Simulation summary

Q: What does r²SCAN+U give for Li2AcNpF8 (I-4)?
A: The cell volume per atom is 14.1 Å³/atom.

Task: estimate the r²SCAN+rVV10 result for rutile IrO₂ (100) grown on perovskite CaSnO₃ (100) (remark: this method failed a lab check: work of separation).
Answer: work of separation W_sep 3.11 J m⁻²

Task: estimate the r²SCAN + spin-orbit coupling result for conduction-band electrons in SnHgS (P3m1) (remark: The undoped crystal's own electrons and holes change the coefficient by 10 μV/K or more up to 10¹⁹ per cm³ at 600 K and up to 10¹⁹ at 900 K, and the second set's often at heavier doping and lower temperature too. Those values hang on the gap, and on giving electrons and holes the same relaxation time. r2SCAN usually makes a gap too narrow. HSE06 gives these bands a gap of 0.62 eV).
Answer: maximum PF/τ at 300 K 12 ×10¹⁰ W/(m K² s), maximum PF/τ at 600 K 37 ×10¹⁰ W/(m K² s) and maximum PF/τ at 900 K 74 ×10¹⁰ W/(m K² s)

Q: What does r²SCAN+rVV10 give for I41/amd Sn(101) on P213 RhSi(111), fit 2?
A: The work of separation W_sep is 2.58 J m⁻² and the shortest nearest-neighbor distance across the interface is 2.59 Å.

Task: estimate the r²SCAN with HSE06 band edges result for lithium in an interstitial position in YP₅O₁₄ (C2/c) (under the most favorable growth conditions for the defect) (remark: further charges may be stable).
Answer: midgap formation energy 0.90 eV

Q: What does DFT-HSE06 give for a carbon substitutional on antimony in ordered Ba₁.₅Sr₁.₅SbN (P6₃/mmc) (position 2a, x/a = 0, y/b = 0, z/c = 0)?
A: The donor level (+/0) above Ev is 0.52 eV, the donor ionization energy (+/0) is 0.83 eV, the acceptor ionization energy (0/−) is 0.85 eV and the acceptor level (0/−) below Ec is 0.50 eV.

Task: estimate the DFT-PBEsol result for NiCo₃ (P6₃/mmc).
Answer: DOS within ~0.2 eV of EF 0.677 states/eV per atom, electron spin polarization in an energy window around EF -53.36 % and maximum atom-resolved spin moment 1.615 μB

Q: What does DFT-r2SCAN give for Rh₃CoHf₄ (I4/mmm)?
A: The N(EF) with SOC is 0.73 per eV per atom and the atomization energy per atom with SOC is 6.33 eV per atom.

Q: What does PBEsol with the coupling to phonons give for Nb₃ZrC₄ (R3̄m)?
A: The Sommerfeld constant γ is 11.21 mJ/(mol K²).

Task: estimate the DFT-r2SCAN result for HfZr3Ru4 (R-3m).
Answer: density of electronic states at εF 0.22 per eV per atom

Q: What does DFT-r2SCAN give for Ni₁₅Mn₄Si (P4/mmm)?
A: The total magnetic moment per atom is 1.15 Bohr magnetons per atom.

Task: estimate the r²SCAN with HSE06 band edges result for a fluorine substitutional on oxygen in Te₂O₅ (P2₁) (lattice site 2a (0.12 0.35 0.49), host decomposition products as atomic reservoirs).
Answer: ΔEf(q = +1) with the Fermi energy at the VBM -1.58 eV and ΔEf(q = -1) with the Fermi energy at the VBM 3.63 eV